According to DFT (r2SCAN), AuBi5Na2O11 (P4/mbm, #127) has a ∂E_g/∂p of 10.2 meV/GPa, a calculated change in band gap per unit volumetric strain of -0.83 eV, a calculated hydrostatic deformation potential of the lowest direct gap (dE/d ln V) of -2.91 eV and an inverse volume compressibility of 81.6 GPa.
At the r²SCAN+U level, CrF5Sn (Immm, #71) shows a ∂E_g/∂p of -71.5 meV/GPa, a calculated change in band gap per unit volumetric strain of 5.40 eV, a calculated hydrostatic deformation potential of the lowest direct gap (dE/d ln V) of 5.95 eV, a log-log slope of magnetic moment versus volume of 0.03 and an inverse volume compressibility of 75.5 GPa.
At the r²SCAN+rVV10 level, ordered In0.875Ga0.125P (F-43m, #216) shows a ∂E_g/∂p of 67.9 meV/GPa, a calculated change in band gap per unit volumetric strain of -4.91 eV and an inverse volume compressibility of 72.4 GPa.
At the r²SCAN+rVV10 level, P2S6V (P1, #1) shows a ∂E_g/∂p of -46.4 meV/GPa, a calculated change in band gap per unit volumetric strain of 0.97 eV, a calculated hydrostatic deformation potential of the lowest direct gap (dE/d ln V) of 0.95 eV, a log-log slope of magnetic moment versus volume of 0.13 and an inverse volume compressibility of 21.0 GPa.
According to r²SCAN+rVV10, KTe2Y (R-3m, #166) has a ∂E_g/∂p of -78.0 meV/GPa, a calculated change in band gap per unit volumetric strain of 2.49 eV, a calculated hydrostatic deformation potential of the lowest direct gap (dE/d ln V) of 0.48 eV and an inverse volume compressibility of 31.9 GPa.
At the r²SCAN+rVV10 level, C12H8O2N4 (C2/m, #12) shows a ∂E_g/∂p of -91.8 meV/GPa, a calculated change in band gap per unit volumetric strain of 1.36 eV, a calculated hydrostatic deformation potential of the lowest direct gap (dE/d ln V) of 1.20 eV and an inverse volume compressibility of 14.8 GPa.